Computed values

Compound & Symmetry & Theory & Result \\
\hline
rhombohedral MnVReO7 (manganese vanadium rhenium oxide) & R3 & r2SCAN+U & unit cell volume (hexagonal axes) 567.6 Å³; number of atoms in the cell 30 \\
orthorhombic Ta-Nb-Cd-Ag compound Ta5NbCd3Ag & Amm2 & DFT (PBEsol) & unit cell volume 365.0 Å³; number of atoms in the cell 20 \\
tetragonal Mg-Pd-Ni compound Mg2PdNi & P4/mmm & PET-OMat-S (machine-learned potential) & unit cell volume (4 atoms) 60.58 Å³ \\
KHBr2 & I4/mcm & r2SCAN+D3(BJ) & unit cell volume (Z = 4) 427.7 Å³ \\
scheelite O4SrW & - & PET-MAD-S 1.6 (machine-learned potential) & unit cell volume (Z = 4) 351.3 Å³; volume per atom 14.64 Å³ \\
Ag10Si4O13 & P-1 & DFT (r2SCAN) & unit cell volume 734.9 Å³; number of formula units Z 2 \\
BaIn4O7 & C2/c & DFT (r2SCAN) & unit cell volume (48 atoms) 903.8 Å³ \\
hexagonal Co3GeSi2Ti3 & P-62m & DFT (PBE) & unit cell volume (Z = 1) 119.5 Å³; volume per atom 13.28 Å³ \\
cubic BO4RbTi & F-43m & PET-OMat-S (machine-learned potential) & unit cell volume (28 atoms) 441.8 Å³ \\
tetragonal Sr-Al-Pd-Ga compound SrAlPd2Ga & I-4m2 & hybrid DFT (HSE06) & unit cell volume 204.0 Å³; number of formula units Z 2 \\
CaAl4O7 & C2/c & LAK & unit cell volume 601.4 Å³; number of atoms in the cell 48 \\
monoclinic Nb-Pt-Ni compound Nb2PtNi & P21/m & DFT (r2SCAN) & unit cell volume 122.0 Å³; number of formula units Z 2 \\